{"compound": "La2Cu4AuSi3 (lanthanum copper gold silicide)", "space_group": "P-4m2, tetragonal", "method": "r2SCAN meta-GGA", "N(EF) with SOC [per eV per atom]": 0.37}
{"compound": "ordered Sn0.5Ge0.5Se", "space_group": "R3m, rhombohedral", "method": "HSE06 hybrid DFT", "E_form [eV/atom]": -0.27}
{"compound": "CoSb2O3Br2", "space_group": "P-1", "system": "sheet, 2 layers", "method": "LDA+U", "remark": "not the ground state", "total magnetic moment per atom [μB/atom]": 0.38}
{"compound": "Ra2SbI", "space_group": "R-3m, rhombohedral", "method": "r²SCAN+rVV10", "effective mass of electrons [m_e]": 0.42}